Computed values

According to r²SCAN+rVV10, WO3(N2O4) in P21 has a calculated density of 4.11 g/cm³, a formation energy with respect to competing phases of 28 meV per atom and a cohesion energy of 4.84 eV/atom.
According to r²SCAN+rVV10, amorphous Ge34Sb31Te35 (remark: a learned potential made the glass) has a mass density (ρ) of 5.682 g/cm³, a Young's modulus (Y) of 30.744 GPa, an average CN of 3.077, an average bond length d_avg of 2.722 Å and an energy of formation ΔEf of 0.083 eV/atom.
At the HSE06 level, Sc2NaCuO4 in R-3m (1 + 1 superlattice) shows a calculated density of 3.689 g/cm³, a nearest-neighbor distance averaged over all atoms of 2.007 Å, a cell length a of 3.225 Å, a length of lattice vector c of 36.05 Å, an average distance between Cu and its 2 nearest neighbours of 1.837 Å and an average distance between Na and its 2 nearest neighbours of 2.102 Å.
According to r2SCAN, InSbTeSe2 in R3m has a calculated density of 5.98 g/cm³, a formation energy with respect to competing phases of 14 meV per atom and a cohesion energy of 2.88 eV/atom.
According to r²SCAN+rVV10, LaBiPdS5 in Pmmn has a calculated density of 5.81 g/cm³, a formation energy with respect to competing phases of 175 meV per atom and a cohesion energy of 4.23 eV/atom.
At the r2SCAN level, RbK5Si6B18 in Cm shows a calculated density of 2.73 g/cm³, a formation energy with respect to competing phases of 32 meV per atom and a cohesion energy of 4.90 eV/atom.
According to r²SCAN+rVV10, non-crystalline Si0.71Y0.2La0.09O1.087N0.512 (remark: a learned potential made the glass) has a mass density (ρ) of 3.66 g/cm³.
At the r²SCAN+rVV10 level, Ac2Ge2Te in Cmmm shows a calculated density of 8.18 g/cm³, a formation energy with respect to competing phases of 84 meV per atom, a cohesion energy of 4.78 eV/atom and a density of states at the Fermi level of 0.29 per eV per atom.
At the r2SCAN level, Hf2NbZn in P4/mmm (remark: elastically unstable) shows a calculated density of 11.3 g/cm³.
At the r2SCAN level, Nb2VRu5B2 in P4/mbm shows a calculated density of 9.96 g/cm³, a cohesion energy of 6.69 eV/atom and a density of states at the Fermi level of 0.225 per eV per atom.
According to r²SCAN+rVV10, orthorhombic CoTe2 has a calculated density of 7.90 g/cm³, a formation energy with respect to competing phases of -39 meV per atom, a cohesion energy of 3.53 eV/atom and a density of states at the Fermi level of 0.26 per eV per atom. Measurements on it find a density of 8 g/cm³ (marcasite, from X-ray cell) and a cohesive energy of 3.1 eV per atom (marcasite, atomization enthalpy at 298 K, emf cell).
At the r²SCAN+rVV10 level, non-crystalline (In2O3)0.493(ZnO)0.507 (remark: a learned potential made the glass) shows a mass density (ρ) of 6.457 g/cm³, a Young's modulus (Y) of 95.040 GPa, an average cation coordination number of 5.016, an average bond length d_avg of 2.108 Å and an energy of formation ΔEf of -1.698 eV/atom.